{"formula": "Rh4Pt5Zn", "sg": "P4/mmm", "case": "(101) surface, 10.8 Å film", "xc": "BEEF-vdW", "workfunction [eV]": 5.07}
{"formula": "PrAgAl2 (10-14)", "sg": "R-3m", "xc": "r2SCAN", "workfunction [eV]": 3.30}